First-principles data

La2AgSn (space group P2_1/m) was studied in r2SCAN, where its electrons per atom (filled shells, Sn 5s) equals 1.4, its band centre from the Fermi level (filled shells, Sn 5s) equals -7.24 eV, its electrons per atom (filled shells, Sn 5p) equals 3.1 and its band centre from the Fermi level (filled shells, Sn 5p) equals -1.72 eV. Within PET-OMat-S (machine-learned potential), Ir12FeCo2 (space group I4/m) is found to have a shear modulus (Hill average) of 186.7 GPa, a Young's modulus (Hill average) of 452.1 GPa, an elastic constant C11 of 476.8 GPa, an elastic constant C12 of 143.5 GPa, an elastic constant C13 of 167.9 GPa and an elastic constant C33 of 431.1 GPa. amorphous Si0.5B0.22Y0.18Al0.1O1.75 was studied in r²SCAN+rVV10 (remark: a learned potential made the glass), where its electronic dielectric constant equals 2.52 and its static dielectric constant equals 7.00. Within r2SCAN, PbGe3Si14C2 (space group Pm) is found to have a volume of 19.4 Å³/atom. Within HSE06, the (100) face of Au4InSnSb2 (space group I4/mmm) (5.6-Å-thick slab) is found to have a work function of 4.42 eV. Ca4RhBi (space group C2/c) was studied in r2SCAN, where its magnetic moment equals 0.03 μB/atom. Within r2SCAN, Pb2Sb2O4BrCl (space group Amm2) (under uniaxial strain of -1.6% in the [001] direction) is found to have a static dielectric constant of 27.1. Within r²SCAN+rVV10, the interface between Pd(001) and IrO2(100) (rutile type) is found to have a work of separation of 2.51 J/m², a work of adhesion (at most twice the metal's surface energy) of 2.51 J/m², a contact angle of 79 degrees and a spacing of 1.49 Å. LaCrO4 (space group P21/c) was studied in r²SCAN+U, where its nearest neighbours (Cr–O) equals 1.69 Å and its nearest neighbours (La–O) equals 2.49 Å. Within r²SCAN+rVV10, C5H10Cl2CuN4 (space group P-1) is found to have an electrons per atom (filled shells, Cu 3d) of 9.3, a band centre from the valence band top (filled shells, Cu 3d) of -2.10 eV, an electrons per atom (filled shells, C 2p) of 2.8, a band centre from the valence band top (filled shells, C 2p) of -4.45 eV, an electrons per atom (filled shells, N 2p) of 3.0 and a band centre from the valence band top (filled shells, N 2p) of -4.89 eV. PdBi2 deposited on GaN(0001) was studied in r2SCAN, where its interface energy equals 1.71 J/m². BaZn2 (space group C2/c) was studied in r2SCAN, where its states at the Fermi level per eV per atom of its element (Ba 5d) equals 0.88 and its states at the Fermi level per eV per atom of its element (Zn 3d) equals 0.005. Within r²SCAN+rVV10, NaAgGaCl5 (space group C2/c) is found to have an electron mass (along b) of 0.45 m_e, an electron mass (at 6° from the normal to the bc plane) of 0.51 m_e and an electron mass (at 6° from c) of 0.55 m_e. Ra2CaPaO6 (space group C2/m) was studied in r2SCAN, where its mean Bader basin volume (Ra) equals 27.4 Å³, its mean Bader basin volume (Ca) equals 11.3 Å³, its mean Bader basin volume (Pa) equals 14.9 Å³ and its mean Bader basin volume (O) equals 15.5 Å³. Within HSE06, MgIn2SiN4 (space group I-42m) ((001) in-plane biaxial strain of +1.6%) is found to have a volume of 13.0 Å³/atom. Within r²SCAN+U, MnP2O6 (space group C2/c) (at 300 K) is found to have a lattice thermal conductivity of 4.1 W/(m K), an isotopically pure lattice thermal conductivity of 4.1 W/(m K), a lattice thermal conductivity in 100 nm grains of 3.5 W/(m K), a lattice thermal diffusivity of 1.9 mm²/s, an isochoric heat capacity of 2.18 MJ/(m³ K) and a heat capacity weighted anharmonic linewidth percent of frequency of 2.4.